DFT results

orthorhombic K6ZnBi5 [Pmmn, orthorhombic] / HSE06 hybrid DFT / computed energy gap including spin-orbit interaction 0.00 eV
Sr2IrIn3 [P63/mmc] / r2SCAN meta-GGA / computed energy gap including spin-orbit interaction 0.00 eV
Ga2BiSb [I-42d] / HSE06 hybrid DFT / computed energy gap including spin-orbit interaction 0.00 eV
monoclinic Cu5Sn [C2/m, monoclinic] / r2SCAN meta-GGA / computed energy gap including spin-orbit interaction 0.00 eV [measured: Cu5Sn (phase not stated): band gap = 0 eV (metallic, no gap)]